First-principles data

Compound; Theory; Film–substrate separation [Å]
Au(111) on LaScO3(100) (orthorhombic perovskite structure); r2SCAN+rVV10; 2.14